| formula | theory | minimum distance across the interface d_min [angstrom] | interface dipole [eV] |
|---|---|---|---|
| Pm-3m TmAu(110) on F-43m BAs(110) | r2SCAN+rVV10 | 2.64 | -1.64 |
| I41/amd MoB(001) on F-43m InAs(100) | r2SCAN+rVV10 | 2.10 | -0.696 |
| orthorhombic lanthanum indate (100) covered by tetragonal tungsten disilicide (001) | r2SCAN+rVV10 | 1.65 | 1.23 |
| Fm-3m YSe(100) on F-43m GaSb(100) | r2SCAN+rVV10 | 2.83 | -1.79 |
| monoclinic AlGa3N4 (010) [wurtzite (11-20)] covered by tetragonal Hf3Ge2 (110) | r2SCAN+rVV10 | 1.92 | 0.05 |
| cubic zinc selenide (110) covered by hexagonal tantalum diboride (0001) | r2SCAN+rVV10 | 2.51 | 0.83 |
| I4/mmm In(110) on P-6m2 InSe(0001) | r2SCAN+rVV10 | 3.39 | -0.25 |
| monoclinic niobium pentoxide (100) covered by tetragonal indium bismuthide (102) | r2SCAN+rVV10 | 2.20 | -0.63 |